Simulation summary

r2SCAN predicts that the (100) facet of tetragonal Ba$_8$HfTi$_7$O$_{24}$ (I4mm) (terminated by HfTi$_7$O$_{16}$ over Ba$_8$O$_8$, from the bulk band edges) has a conduction band minimum below the vacuum level of 4.4 eV.
HSE06 gives the (010) surface of Sr3CaSn4O12 (Pm) (ending in SrCaO2 over O, from the bulk band edges) a conduction band minimum below the vacuum level of 1.9 eV.
r2SCAN predicts that the (10-10) facet of hexagonal SmAgSi (P-62m) (terminated by a half layer of Ag over SmAgSi) has a workfunction of 3.5 eV.
HSE06 + SOC gives electrons in tetragonal BaPd$_2$P$_4$ (I4/mmm) an absolute Seebeck coefficient S(T = 300 K) at doping level N = 1e+18 cm⁻³ of 24 μV K⁻¹, an absolute Seebeck coefficient S(T = 300 K) at doping level N = 1e+19 cm⁻³ of 25 μV K⁻¹, an absolute Seebeck coefficient S(T = 300 K) at doping level N = 1e+20 cm⁻³ of 25 μV K⁻¹ and an absolute Seebeck coefficient S(T = 300 K) at doping level N = 1e+21 cm⁻³ of -9 μV K⁻¹.